DFT results

| Formula | Symmetry | System | Functional | Result |
|---|---|---|---|---|
| AgS2TaO7 | #63 | biaxially strained by +1.6% in the (100) plane | r²SCAN+D3(BJ) | first-shell O bond distance (max.) 1.946 angstrom |
| Ba2BiTaO6 | C2/m | +2% uniaxial strain along [001] | r²SCAN | first-shell O bond distance (max.) 2.002 angstrom; average strain perpendicular to the loading direction -0.644 % |
| C4H12F4O2Se2Sn2 | #2 | pressurized to 2 GPa | r²SCAN+D3(BJ) | first-shell O bond distance (max.) 1.714 angstrom; ΔV/V -10.36 % |